Calculated properties

When Ir5Tm2B4 in Fmmm is calculated with r²SCAN (remark: 4f moments left out), the total spin moment is 0.00 μB per formula unit.
When AuSr2O3 in C2/m is calculated with r2SCAN+rVV10, the total spin moment is 0.00 μB per formula unit.
When Ca3Li4Ge2N6 in C2/m is calculated with r2SCAN+rVV10, the total spin moment is 0.00 μB per formula unit.
We ran r²SCAN on BaAg2ZrS4 in I222 and found that its total spin moment is 0.00 μB per formula unit.